First-principles data

[HSE06] MgIn2GeN4 (I-42m), -1.5% biaxial strain in the (100) plane: c-axis lattice parameter = 9.125 angstrom, ρ_calc = 5.960 g/cm3, avg. NN distance rNN = 1.964 angstrom, shortest center-to-vertex distance in the Ge coordination polyhedron = 1.868 angstrom, maximum distance from Ge to its first-shell neighbors = 1.868 angstrom, relative change in the (100) interplanar spacing = 1.636 %
[r²SCAN+rVV10] OsK2COBr5 (Pnma): B/G = 2.73, speed of longitudinal sound waves = 2.45 km/s, transverse elastic wave velocity vt = 1.22 km/s, average sound velocity = 1.37 km/s, TD = 136 K, minimum lattice thermal conductivity = 0.30 W/m-K
[optPBE-vdW] Zn2AgMgSe4 (Ama2) (remark: doubtful: it includes the strain energy of another functional's geometry): total energy with respect to the I-42m-ordered phase = -11.46 meV atom⁻¹
[r²SCAN] Ti7P2S2 (Imm2): EFG Vzz (S) = -2.99 ×10²¹ V/m², EFG asymmetry parameter η at the S site = 0.98, magnitude of the S quadrupole coupling constant = 5.03 MHz, highest zero-field quadrupole resonance frequency of the S nuclei = 2.89 MHz
[r²SCAN] Zn4AgCa (F-43m): L* = 87, redness (a*) = 2, colour coordinate b* = 3, C* value in CIELAB color space = 3
[r²SCAN+rVV10] BiNb2O7 (P2): atomic volume = 13.5 Å³/atom
[r²SCAN] Nb7Ir6 (R-3m): calculated electronic band gap Eg with SOC included = 0.00 eV
[r²SCAN] Y2AuAl (Amm2): worst-axis ρ0λ = 39.0 ×10⁻¹⁶ Ω m²